Formula; Symmetry; Method; Result; measured
Mo2CoRu; I4/mmm; DFT (r2SCAN); "energy above the convex hull 140 meV atom⁻¹; atomization energy per atom 5.45 eV/atom; DOS at the Fermi level 0.83 per eV per atom; γ_bare 7.80 mJ/(mol K²); calculated density 10.62 g cm⁻³"; -
VNiPd; Pmmn; DFT (r2SCAN); "energy above the convex hull 37 meV atom⁻¹; atomization energy per atom 4.71 eV/atom; DOS at the Fermi level 0.68 per eV per atom; γ_bare 4.83 mJ/(mol K²); calculated density 9.36 g cm⁻³"; -
V3Mo5; Im-3m; DFT (r2SCAN); "energy above the convex hull 15 meV atom⁻¹; atomization energy per atom 5.39 eV/atom; DOS at the Fermi level 0.51 per eV per atom; γ_bare 9.68 mJ/(mol K²); calculated density 8.97 g cm⁻³"; -
Sc2VRu3; Cmmm; DFT (r2SCAN); "energy above the convex hull 0.0 meV atom⁻¹; atomization energy per atom 5.82 eV/atom; DOS at the Fermi level 0.31 per eV per atom; γ_bare 4.32 mJ/(mol K²); calculated density 8.06 g cm⁻³"; -
K3LiHg2F9; P-3m1; DFT (r2SCAN); "energy above the convex hull 29 meV atom⁻¹; atomization energy per atom 3.16 eV/atom; DOS at the Fermi level 0.15 per eV per atom; γ_bare 5.2 mJ/(mol K²); calculated density 4.95 g cm⁻³; ΔH_f (incl. SOC) -2.293 eV/atom"; -
LiYbPb; P-6m2; DFT (r2SCAN); "energy above the convex hull 0.0 meV atom⁻¹; atomization energy per atom 2.73 eV/atom; DOS at the Fermi level 1.24 per eV per atom; γ_bare 8.73 mJ/(mol K²); calculated density 8.69 g cm⁻³; ΔH_f (incl. SOC) -0.619 eV/atom"; -
Ba3Pd4Cu4; I-43m; DFT (r2SCAN); "energy above the convex hull 95 meV atom⁻¹; atomization energy per atom 3.76 eV/atom; DOS at the Fermi level 0.13 per eV per atom; γ_bare 3.3 mJ/(mol K²); calculated density 7.42 g cm⁻³"; -
NiAgZn2; R-3m; DFT (r2SCAN); "energy above the convex hull 122 meV atom⁻¹; atomization energy per atom 2.66 eV/atom; DOS at the Fermi level 0.41 per eV per atom; γ_bare 3.84 mJ/(mol K²); calculated density 8.93 g cm⁻³"; -
Ti4IrAu; P4/mmm; DFT (r2SCAN); "energy above the convex hull 30 meV atom⁻¹; atomization energy per atom 5.45 eV/atom; DOS at the Fermi level 0.47 per eV per atom; γ_bare 6.72 mJ/(mol K²); calculated density 9.94 g cm⁻³; ΔH_f (incl. SOC) -0.579 eV/atom"; -
Rb2AmTa2O7; I4/mmm; DFT (r2SCAN); "energy above the convex hull 0.0 meV atom⁻¹; atomization energy per atom 6.21 eV/atom; DOS at the Fermi level 0.22 per eV per atom; γ_bare 6.1 mJ/(mol K²); calculated density 8.16 g cm⁻³; ΔH_f (incl. SOC) -2.902 eV/atom"; -
PuCCl; C2/m; r²SCAN+rVV10; "energy above the convex hull 0.0 meV atom⁻¹; atomization energy per atom 5.58 eV/atom; DOS at the Fermi level 0.18 per eV per atom; γ_bare 1.26 mJ/(mol K²); calculated density 8.05 g cm⁻³; ΔH_f (incl. SOC) -1.340 eV/atom"; -
NbPdGe; Pnma; DFT (r2SCAN); "energy above the convex hull 14 meV atom⁻¹; atomization energy per atom 5.32 eV/atom; DOS at the Fermi level 0.56 per eV per atom; γ_bare 3.96 mJ/(mol K²); calculated density 9.49 g cm⁻³"; -
MgPdSn; F-43m; DFT (r2SCAN); "energy above the convex hull 0.0 meV atom⁻¹; atomization energy per atom 3.57 eV/atom; DOS at the Fermi level 0.42 per eV per atom; γ_bare 2.94 mJ/(mol K²); calculated density 6.63 g cm⁻³; ΔH_f (incl. SOC) -0.546 eV/atom"; -
MnPtAu2; I4/mmm; DFT (r2SCAN); "energy above the convex hull 49 meV atom⁻¹; atomization energy per atom 4.27 eV/atom; DOS at the Fermi level 0.35 per eV per atom; γ_bare 3.28 mJ/(mol K²); calculated density 16.35 g cm⁻³; ΔH_f (incl. SOC) -0.329 eV/atom"; -
Ti8FeZn3; P4/mmm; DFT (r2SCAN); "energy above the convex hull 11 meV atom⁻¹; atomization energy per atom 4.04 eV/atom; DOS at the Fermi level 0.75 per eV per atom; γ_bare 21.4 mJ/(mol K²); calculated density 5.65 g cm⁻³"; -
CaCu; P21/m; DFT (r2SCAN); "energy above the convex hull 0.0 meV atom⁻¹; atomization energy per atom 3.10 eV/atom; DOS at the Fermi level 0.48 per eV per atom; γ_bare 2.26 mJ/(mol K²); calculated density 3.65 g cm⁻³"; density = 3.53 g/cm³ (β, X-ray diffraction)
Y2Pt8Sb; Amm2; DFT (r2SCAN); "energy above the convex hull 88 meV atom⁻¹; atomization energy per atom 5.90 eV/atom; DOS at the Fermi level 0.42 per eV per atom; γ_bare 10.8 mJ/(mol K²); calculated density 14.59 g cm⁻³; ΔH_f (incl. SOC) -0.760 eV/atom"; -
GdNi5; P6/mmm; DFT (r2SCAN); "energy above the convex hull 0.0 meV atom⁻¹; atomization energy per atom 4.82 eV/atom; DOS at the Fermi level 0.71 per eV per atom; γ_bare 10.02 mJ/(mol K²); calculated density 9.34 g cm⁻³"; density = 9.07 g/cm³ (CaCu5 type, X-ray density from lattice constants)
NiV2Se6; C2/m; r²SCAN+rVV10; "energy above the convex hull 76 meV atom⁻¹; atomization energy per atom 4.05 eV/atom; DOS at the Fermi level 0.27 per eV per atom; γ_bare 5.67 mJ/(mol K²); calculated density 5.90 g cm⁻³"; -
Ca3ScNi8; R3m; DFT (r2SCAN); "energy above the convex hull 25 meV atom⁻¹; atomization energy per atom 4.15 eV/atom; DOS at the Fermi level 0.94 per eV per atom; γ_bare 26.8 mJ/(mol K²); calculated density 6.02 g cm⁻³"; -
Y2ScCuAl3Ge2; Amm2; DFT (r2SCAN); "energy above the convex hull 7 meV atom⁻¹; atomization energy per atom 4.56 eV/atom; DOS at the Fermi level 0.40 per eV per atom; γ_bare 8.37 mJ/(mol K²); calculated density 5.03 g cm⁻³"; -
Y2Sc; P-62m; DFT (r2SCAN); "energy above the convex hull 43 meV atom⁻¹; atomization energy per atom 4.05 eV/atom; DOS at the Fermi level 0.80 per eV per atom; γ_bare 5.67 mJ/(mol K²); calculated density 4.02 g cm⁻³"; -
LaYTe2; R-3m; r²SCAN+rVV10; "energy above the convex hull 11 meV atom⁻¹; atomization energy per atom 5.09 eV/atom; DOS at the Fermi level 0.60 per eV per atom; γ_bare 5.68 mJ/(mol K²); calculated density 6.42 g cm⁻³; ΔH_f (incl. SOC) -1.691 eV/atom"; -
CaLaPt5Ge2; P4/mmm; DFT (r2SCAN); "energy above the convex hull 86 meV atom⁻¹; atomization energy per atom 5.58 eV/atom; DOS at the Fermi level 0.37 per eV per atom; γ_bare 7.74 mJ/(mol K²); calculated density 12.8 g cm⁻³; ΔH_f (incl. SOC) -0.846 eV/atom"; -
Cu2SbSe4; P-42m; DFT (r2SCAN); "energy above the convex hull 65 meV atom⁻¹; atomization energy per atom 3.07 eV/atom; DOS at the Fermi level 0.84 per eV per atom; γ_bare 13.86 mJ/(mol K²); calculated density 5.54 g cm⁻³; ΔH_f (incl. SOC) -0.153 eV/atom"; -
Sr2Cu4InGa3; P-4m2; DFT (r2SCAN); "energy above the convex hull 67 meV atom⁻¹; atomization energy per atom 3.31 eV/atom; DOS at the Fermi level 0.45 per eV per atom; γ_bare 10.7 mJ/(mol K²); calculated density 6.39 g cm⁻³"; -
Y2Rh5Ga4; Fmmm; DFT (r2SCAN); "energy above the convex hull 78 meV atom⁻¹; atomization energy per atom 5.05 eV/atom; DOS at the Fermi level 0.46 per eV per atom; γ_bare 11.9 mJ/(mol K²); calculated density 8.25 g cm⁻³"; -
Rb(O2)4; C2/m; r²SCAN+rVV10; "energy above the convex hull 0.0 meV atom⁻¹; atomization energy per atom 3.01 eV/atom; DOS at the Fermi level 0.09 per eV per atom; γ_bare 1.98 mJ/(mol K²); calculated density 2.62 g cm⁻³"; -
Ca8PtAu2; C2/m; DFT (r2SCAN); "energy above the convex hull 50 meV atom⁻¹; atomization energy per atom 3.20 eV/atom; DOS at the Fermi level 0.64 per eV per atom; γ_bare 16.6 mJ/(mol K²); calculated density 4.01 g cm⁻³; ΔH_f (incl. SOC) -0.547 eV/atom"; -
NbV2In; P4/mmm; DFT (r2SCAN); "energy above the convex hull 53 meV atom⁻¹; atomization energy per atom 4.64 eV/atom; DOS at the Fermi level 0.44 per eV per atom; γ_bare 4.16 mJ/(mol K²); calculated density 7.46 g cm⁻³"; -
Fe5Co3; P4/mmm; DFT (r2SCAN); "energy above the convex hull 2 meV atom⁻¹; atomization energy per atom 4.87 eV/atom; DOS at the Fermi level 0.35 per eV per atom; γ_bare 6.56 mJ/(mol K²); calculated density 8.25 g cm⁻³"; -
Y3Ni4Si4; Immm; DFT (r2SCAN); "energy above the convex hull 69 meV atom⁻¹; atomization energy per atom 5.30 eV/atom; DOS at the Fermi level 0.54 per eV per atom; γ_bare 14.1 mJ/(mol K²); calculated density 5.83 g cm⁻³"; -